DFT results

| Formula | Symmetry | Method | Isochoric heat capacity CV at T = 50 K [J/(mol K)] | Isochoric heat capacity CV at T = 100 K [J/(mol K)] | Isochoric heat capacity CV at T = 200 K [J/(mol K)] | Isochoric heat capacity CV at T = 298 K [J/(mol K)] | Isochoric heat capacity CV at T = 600 K [J/(mol K)] | Isochoric heat capacity CV at T = 1000 K [J/(mol K)] |
|---|---|---|---|---|---|---|---|---|
| AgRb2Sb | Cmcm | r2SCAN+rVV10 | 68.0 | 88.8 | 96.8 | 98.4 | 99.6 | 99.6 |